Simulation summary

crystal; space group; theory; result
Sr2Ca3Ir2; C2/m; LDA; "unit-cell volume 372.4 Å³; number of formula units Z 2; volume per atom 26.60 Å³"
MoCoP; Pnma, orthorhombic; r²SCAN; unit-cell volume (12 atoms) 143.4 Å³
Mg3VH7; P63/mmc; r²SCAN; unit-cell volume (22 atoms) 213.0 Å³
Sc7GeS5; Cmcm; r²SCAN; unit-cell volume (52 atoms) 964.6 Å³